DFT results

* CsCl-type CoSi in Pm-3m: r2SCAN+SOC mean density of states in a window of roughly ±0.4 eV centred on EF 0.510 states/eV per atom, highest spin magnetic moment among all atomic sites 0.936 μB, maximum absolute site-resolved orbital moment m_orb 0.017 μB
* BCaSi in P6̄m2, C-on-B substitution, doped with 8.33% carbon: MN12-SX mean density of states in a window of roughly ±0.4 eV centred on EF 0.253 states/eV per atom
* MgSrZn in P6̄m2, Cd-on-Zn substitution, substitution level 1/12: r²SCAN mean density of states in a window of roughly ±0.4 eV centred on EF 0.708 states/eV per atom
* Ag₃GaIn₂Pd₃Pt₃ in Cmm2: PBEsol mean density of states in a window of roughly ±0.4 eV centred on EF 0.292 states/eV per atom, GH 47.20 GPa, E_VRH 129.2 GPa, max. Γ phonon freq. (computed cell) 201.7 cm^-1, formation energy referenced to the P4mm phases of PtPdAgGa and PtPdAgIn 20.17 meV/atom, ν_VRH 0.369
* HfN₄TiZr₂ in C2/m, neutral vacancy on the Ti sublattice, 32 atoms per supercell: PBEsol mean density of states in a window of roughly ±0.4 eV centred on EF 0.305 states/eV per atom
* Mg₂Si₂Y in I4/mmm: rSCAN mean density of states in a window of roughly ±0.4 eV centred on EF 0.398 states/eV per atom
* Zr3Co2Cu3 in P31m, neutral C interstitial, 24-atom cell: HSE06 mean density of states in a window of roughly ±0.4 eV centred on EF 0.547 states/eV per atom
* Sc3C2Sb in P63/mmc, neutral C vacancy, 36-atom cell: HISS mean density of states in a window of roughly ±0.4 eV centred on EF 0.234 states/eV per atom